Calculated properties

Cs2Au2SnS4 (Fddd, No. 70), p-type transport; HSE06+SOC; peak τ-scaled power factor σS²/τ at 300 K 11 ×10¹⁰ W/(m K² s); peak τ-scaled power factor σS²/τ at 600 K 18 ×10¹⁰ W/(m K² s); peak τ-scaled power factor σS²/τ at 900 K 19 ×10¹⁰ W/(m K² s)
PoTe2 (P-3m1); r²SCAN+rVV10 (remark: with spin-orbit coupling); ΔE vs. competing phases 59 meV/atom
Mg3Rh2PtIn3 (P-62m, No. 189); r²SCAN; ΔEf -0.5 eV atom⁻¹
Ti3ZnAl (Cmcm); r²SCAN; average atomic basin volume of titanium from Bader analysis 14.1 Å³; average atomic basin volume of zinc from Bader analysis 20.2 Å³; average atomic basin volume of aluminum from Bader analysis 18.3 Å³
Hf5SSe4Te5 (P3m1, No. 156); r²SCAN+rVV10; mean density of states in a window of roughly ±0.4 eV centred on EF 0.220 states/eV per atom
Sr2MnTeO6 (I4/m); HSE06; magnitude of the largest Mn magnetic moment within atomic spheres 4.19 μ_B
CsK2WF6 (P2_1/c, No. 14); r²SCAN+U; E_hull 37 meV/atom; crystallographic density Dx 4.34 g/cm3
Rb3FeBr5 (Ibam, No. 72); r²SCAN+U+rVV10; mean net atomic charge of Rb from Bader analysis 0.85 e; mean net atomic charge of Fe from Bader analysis 1.18 e; mean net atomic charge of Br from Bader analysis -0.75 e
TaVNi (Amm2); r²SCAN; volume-specific absorption cross-section σ_abs/V of a small sphere in H₂O (400–700 nm) 11 μm²/μm³; volume-specific absorption cross-section σ_abs/V of a small sphere in H₂O (700–1350 nm) 3.4 μm²/μm³
NbMoS4 (P-6m2, No. 187); r²SCAN+rVV10; DOS at EF 0.15 per eV per atom
Mn2Pd9In (P4/mmm); r²SCAN; minimum Mn–Pd interatomic distance 2.75 Å; shortest Pd–Pd distance 2.75 Å; minimum Pd–In interatomic distance 2.78 Å
GdYAsI2 (P3m1); r²SCAN+rVV10; density of states at the Fermi level with spin-orbit coupling 0.26 per eV per atom
Zr4AlSi (P4/mcc); r²SCAN (remark: metallic, and in good metals electrons carry most of the heat); bulk modulus divided by modulus of rigidity 1.60; longitudinal acoustic velocity 6.09 km s⁻¹; vt 3.56 km s⁻¹; average speed of sound 3.95 km s⁻¹; θ_Debye 431 K; minimum phonon thermal conductivity 0.99 W/m-K
Mg2NbPd3 (P4/mmm, No. 123); r²SCAN; ΔEf -0.6 eV atom⁻¹
(001)-oriented Fe5Co6Si surface (Immm, No. 71), 17.7 Å slab; r²SCAN; mean density of states in a window of roughly ±0.2 eV centred on EF 0.357 states/eV per atom; spin polarization ratio near the Fermi energy -22.60 %; largest single-site spin moment (m_max) 3.202 μ_B
CrB/diamond(110) interface; r²SCAN; interface energy 4.56 J/m²